DFT results

With r2SCAN+U shifted to the HSE06 gap, we obtain for K2MnBr2F2 (I4/mmm) a static refractive index n(0) of 1.65, a high-frequency dielectric constant of 2.73, an index of refraction n for 589 nm light of 1.68, a zero-frequency electronic birefringence Δn(0) of 0.067, a Δn at 589 nm of 0.074 and an Abbe number of 44.
With r2SCAN+rVV10 shifted to the HSE06 gap, we obtain for AgUBr6 (C2) a static refractive index n(0) of 2.18, a high-frequency dielectric constant of 4.77, an index of refraction n for 589 nm light of 2.50, a zero-frequency electronic birefringence Δn(0) of 0.084, a Δn at 589 nm of 0.232 and an E_onset (direct absorption, α = 1/μm) of 2.33 eV.
With r2SCAN shifted to the HSE06 gap, we obtain for Ba2Sn (Fm-3m) a static refractive index n(0) of 3.27, a high-frequency dielectric constant of 10.7, an index of refraction n for 589 nm light of 3.79, an E_onset (direct absorption, α = 1/μm) of 0.67 eV, a computed absorption onset relative to the band gap of 0.14 eV and an E_onset (direct absorption, α = 10/μm) of 1.55 eV.
Calculations on HoUSe4 (C2/m) with r2SCAN+rVV10 shifted to the HSE06 gap yield a static refractive index n(0) of 2.72, a high-frequency dielectric constant of 7.40, an index of refraction n for 589 nm light of 3.39, a zero-frequency electronic birefringence Δn(0) of 0.370, a Δn at 589 nm of 0.752 and an E_onset (direct absorption, α = 1/μm) of 1.84 eV.
Calculations on Na4LiIO6 (C2/m) with r2SCAN shifted to the HSE06 gap yield a static refractive index n(0) of 1.68, a high-frequency dielectric constant of 2.81, an index of refraction n for 589 nm light of 1.70, a zero-frequency electronic birefringence Δn(0) of 0.029, a Δn at 589 nm of 0.032 and an Abbe number of 42.
With r2SCAN shifted to the HSE06 gap, we obtain for LaYO2(CN2) (P3m1) a static refractive index n(0) of 1.96, a high-frequency dielectric constant of 3.85, an index of refraction n for 589 nm light of 2.00, a zero-frequency electronic birefringence Δn(0) of 0.314, a Δn at 589 nm of 0.345 and an Abbe number of 34.
Calculations on CsNp3O9 (P6/mmm) with r2SCAN shifted to the HSE06 gap yield a static refractive index n(0) of 2.20, a high-frequency dielectric constant of 4.82, an index of refraction n for 589 nm light of 2.34, a zero-frequency electronic birefringence Δn(0) of 0.074, a Δn at 589 nm of 0.148 and an E_onset (direct absorption, α = 1/μm) of 2.46 eV.
With r2SCAN shifted to the HSE06 gap + spin-orbit coupling, we obtain for CsAgI2 (I4/mcm) a static refractive index n(0) of 2.01, a high-frequency dielectric constant of 4.05, an index of refraction n for 589 nm light of 2.08, a zero-frequency electronic birefringence Δn(0) of 0.094, a Δn at 589 nm of 0.111 and an Abbe number of 19.
Calculations on Sr2TaVO6 (P2_1/c) with r2SCAN+U shifted to the HSE06 gap yield a static refractive index n(0) of 2.13, a high-frequency dielectric constant of 4.52, an index of refraction n for 589 nm light of 2.22, a zero-frequency electronic birefringence Δn(0) of 0.046, a Δn at 589 nm of 0.092 and an E_onset (direct absorption, α = 1/μm) of 2.90 eV.
With r2SCAN+U shifted to the HSE06 gap, we obtain for Ba2LaUO6 (I4/m) a static refractive index n(0) of 1.99, a high-frequency dielectric constant of 3.94, an index of refraction n for 589 nm light of 2.02, a zero-frequency electronic birefringence Δn(0) of 0.036, a Δn at 589 nm of 0.038 and an Abbe number of 37.
Calculations on Li2PaNpN4 (I-4m2) with r2SCAN shifted to the HSE06 gap yield a static refractive index n(0) of 2.72, a high-frequency dielectric constant of 7.42, an index of refraction n for 589 nm light of 3.06, a zero-frequency electronic birefringence Δn(0) of 0.141, a Δn at 589 nm of 0.261 and an E_onset (direct absorption, α = 1/μm) of 2.15 eV.
Calculations on CaSO4·2H2O gypsum with r2SCAN+rVV10 shifted to the HSE06 gap yield a static refractive index n(0) of 1.56, a high-frequency dielectric constant of 2.42, an index of refraction n for 589 nm light of 1.57, a zero-frequency electronic birefringence Δn(0) of 0.015, a Δn at 589 nm of 0.015 and an Abbe number of 85. In the lab, it shows a refractive index of 1.521 (at 589 nm) and a size of the birefringence of 0.01 (gypsum, at 589 nm).
Calculations on LaCuO3 (Pnma) with r2SCAN shifted to the HSE06 gap yield a static refractive index n(0) of 3.27, a high-frequency dielectric constant of 10.7, an index of refraction n for 589 nm light of 4.95, a zero-frequency electronic birefringence Δn(0) of 0.133, a Δn at 589 nm of 0.398 and an E_onset (direct absorption, α = 1/μm) of 2.25 eV.
With r2SCAN shifted to the HSE06 gap, we obtain for AcH(CN2) (P21/m) a static refractive index n(0) of 2.07, a high-frequency dielectric constant of 4.29, an index of refraction n for 589 nm light of 2.13, a zero-frequency electronic birefringence Δn(0) of 0.543, a Δn at 589 nm of 0.599 and an Abbe number of 27.
With r2SCAN shifted to the HSE06 gap, we obtain for FrBeF3 (Pnma) a static refractive index n(0) of 1.45, a high-frequency dielectric constant of 2.11, an index of refraction n for 589 nm light of 1.46, a zero-frequency electronic birefringence Δn(0) of 0.010, a Δn at 589 nm of 0.011 and an Abbe number of 93.
Calculations on Lu2PoS2 (Immm) with r2SCAN+rVV10 shifted to the HSE06 gap yield a static refractive index n(0) of 2.66, a high-frequency dielectric constant of 7.08, an index of refraction n for 589 nm light of 3.01, a zero-frequency electronic birefringence Δn(0) of 0.378, a Δn at 589 nm of 0.650 and an E_onset (direct absorption, α = 1/μm) of 2.40 eV.
With r2SCAN+rVV10 shifted to the HSE06 gap, we obtain for Sr2YInTe5 (Cmc2_1) a static refractive index n(0) of 2.80, a high-frequency dielectric constant of 7.83, an index of refraction n for 589 nm light of 3.20, a zero-frequency electronic birefringence Δn(0) of 0.177, a Δn at 589 nm of 0.400 and an E_onset (direct absorption, α = 1/μm) of 1.65 eV.
With r2SCAN+rVV10 shifted to the HSE06 gap, we obtain for CdBeTe2 (Pmn21) a static refractive index n(0) of 2.67, a high-frequency dielectric constant of 7.14, an index of refraction n for 589 nm light of 2.91, a zero-frequency electronic birefringence Δn(0) of 0.112, a Δn at 589 nm of 0.146 and an E_onset (direct absorption, α = 1/μm) of 2.73 eV.
With r2SCAN+rVV10 shifted to the HSE06 gap, we obtain for C13H14N2O3 (P-1) a static refractive index n(0) of 1.82, a high-frequency dielectric constant of 3.30, an index of refraction n for 589 nm light of 1.92, a zero-frequency electronic birefringence Δn(0) of 0.602, a Δn at 589 nm of 0.789 and an E_onset (direct absorption, α = 1/μm) of 3.11 eV.
With r2SCAN shifted to the HSE06 gap, we obtain for perovskite strontium tantalum oxynitride a static refractive index n(0) of 2.52, a high-frequency dielectric constant of 6.33, an index of refraction n for 589 nm light of 2.83, a zero-frequency electronic birefringence Δn(0) of 0.670, a Δn at 589 nm of 0.934 and an E_onset (direct absorption, α = 1/μm) of 2.20 eV.
Calculations on TlPbScCl6 (P-31c) with r2SCAN+rVV10 shifted to the HSE06 gap yield a static refractive index n(0) of 1.89, a high-frequency dielectric constant of 3.58, an index of refraction n for 589 nm light of 1.95, a zero-frequency electronic birefringence Δn(0) of 0.063, a Δn at 589 nm of 0.073 and an Abbe number of 23.
With r2SCAN+U shifted to the HSE06 gap, we obtain for FrMn2O4 (P-1) a static refractive index n(0) of 2.13, a high-frequency dielectric constant of 4.55, an index of refraction n for 589 nm light of 2.29, a zero-frequency electronic birefringence Δn(0) of 0.387, a Δn at 589 nm of 0.550 and an E_onset (direct absorption, α = 1/μm) of 2.21 eV.
Calculations on BaGaIO6 (P312) with r2SCAN shifted to the HSE06 gap yield a static refractive index n(0) of 1.79, a high-frequency dielectric constant of 3.20, an index of refraction n for 589 nm light of 1.81, a zero-frequency electronic birefringence Δn(0) of 0.013, a Δn at 589 nm of 0.015 and an Abbe number of 45.
With r2SCAN+rVV10 shifted to the HSE06 gap, we obtain for Rb3LaPm2S6 (C2/m) a static refractive index n(0) of 2.15, a high-frequency dielectric constant of 4.61, an index of refraction n for 589 nm light of 2.25, a zero-frequency electronic birefringence Δn(0) of 0.103, a Δn at 589 nm of 0.129 and an Abbe number of 14.
With r2SCAN shifted to the HSE06 gap, we obtain for KSm(SO4)2 (P-1) a static refractive index n(0) of 1.64, a high-frequency dielectric constant of 2.68, an index of refraction n for 589 nm light of 1.65, a zero-frequency electronic birefringence Δn(0) of 0.023, a Δn at 589 nm of 0.024 and an Abbe number of 75.
With r2SCAN shifted to the HSE06 gap, we obtain for Cs2Ag(CO3)2 (C2/m) a static refractive index n(0) of 2.44, a high-frequency dielectric constant of 5.97, a zero-frequency electronic birefringence Δn(0) of 1.889, a Δn at 589 nm of 0.657, an E_onset (direct absorption, α = 1/μm) of 1.82 eV and a computed absorption onset relative to the band gap of 0.00 eV.
With r2SCAN+rVV10 shifted to the HSE06 gap, we obtain for C8H20N2O2Sn (Aea2) a static refractive index n(0) of 1.66, a high-frequency dielectric constant of 2.77, an index of refraction n for 589 nm light of 1.69, a zero-frequency electronic birefringence Δn(0) of 0.033, a Δn at 589 nm of 0.041 and an Abbe number of 32.
Calculations on C7H7NO3S (P-1) with r2SCAN+rVV10 shifted to the HSE06 gap yield a static refractive index n(0) of 1.86, a high-frequency dielectric constant of 3.46, an index of refraction n for 589 nm light of 1.95, a zero-frequency electronic birefringence Δn(0) of 0.496, a Δn at 589 nm of 0.642 and an Abbe number of 9.4.
With r2SCAN+U shifted to the HSE06 gap, we obtain for Bi25FeO40 (P23) a static refractive index n(0) of 2.33, a high-frequency dielectric constant of 5.44, an index of refraction n for 589 nm light of 2.44, an E_onset (direct absorption, α = 1/μm) of 2.73 eV, a computed absorption onset relative to the band gap of 0.50 eV and an E_onset (direct absorption, α = 10/μm) of 4.27 eV.
With r2SCAN shifted to the HSE06 gap, we obtain for BaAc2BeS5 (I4/mcm) a static refractive index n(0) of 2.37, a high-frequency dielectric constant of 5.63, an index of refraction n for 589 nm light of 2.48, a zero-frequency electronic birefringence Δn(0) of 0.033, a Δn at 589 nm of 0.038 and an Abbe number of 17.
With r2SCAN shifted to the HSE06 gap, we obtain for AgV3O8 (C2/m) a static refractive index n(0) of 2.56, a high-frequency dielectric constant of 6.53, a zero-frequency electronic birefringence Δn(0) of 0.404, a Δn at 589 nm of 1.101 and an E_onset (direct absorption, α = 1/μm) of 1.46 eV.
With r2SCAN+rVV10 shifted to the HSE06 gap, we obtain for RaAc2MnS5 (I4/mcm) a static refractive index n(0) of 2.40, a high-frequency dielectric constant of 5.74, an index of refraction n for 589 nm light of 2.53, a zero-frequency electronic birefringence Δn(0) of 0.020, a Δn at 589 nm of 0.034 and an Abbe number of 13.